1. titanium(IV) pyrophosphate (space group P2_1): DFT (r2SCAN) VB1–VB2 splitting 0.00 eV
2. Zn2Ag2KCl7 (space group R32): r2SCAN+rVV10 VB1–VB2 splitting 0.00 eV
3. C4H10CaN8O6 (space group P-1): r2SCAN+rVV10 VB1–VB2 splitting 0.20 eV
4. RbTbSe2O8 (space group P-3): DFT (r2SCAN) VB1–VB2 splitting 0.00 eV
5. HfMo2O8 (space group P-31c): r2SCAN+rVV10 VB1–VB2 splitting 0.00 eV
6. C20H26N10O14 (space group P-1): r2SCAN+rVV10 VB1–VB2 splitting 0.13 eV
7. Cs3La2SmS6 (space group C2/m): r2SCAN+rVV10 VB1–VB2 splitting 0.00 eV
8. C18H10N4 (space group C2/c): r2SCAN+rVV10 VB1–VB2 splitting 0.24 eV